formula; space group; method; result
RuRhAu2; F222; PET-OMat-S (machine-learned potential); unit cell volume (16 atoms) 252.4 Å³
CsRbAgF6; I-4m2; r²SCANh; unit cell volume (Z = 2) 346.3 Å³
TlFeVS4; I222; PBEsol; "unit cell volume 326.3 Å³; number of formula units Z 2"
Ti2Nb2VN5; I4mm; PET-OMat-S (machine-learned potential); unit cell volume (20 atoms) 202.8 Å³